First-principles data

We ran r2SCAN+rVV10 on Ba5Bi2O2 (Ima2) and found that its unit-cell volume is 1274 Å³ and its number of formula units Z is 4.

When Pb₂Cd₂ZnSe₅ (Cm, No. 8) is calculated with DFT-HSE06, the volume of the conventional unit cell (20 atoms) is 617.5 Å³.